First-principles data

Ga7N2As5 (space group R3m)
functional: PBE
volume of the conventional unit cell (hexagonal axes): 850.6 Å³
number of formula units Z: 3

BaMnRuP2 (space group P4/mmm)
functional: r²SCAN
conventional cell volume: 412.4 Å³
number of formula units Z: 4

H2SO4 (space group P21/c)
functional: r2SCAN+D4
unit-cell volume (28 atoms): 282.2 Å³

La6As2PSb3 (space group C2/m)
functional: r²SCAN
unit cell volume (24 atoms): 770.9 Å³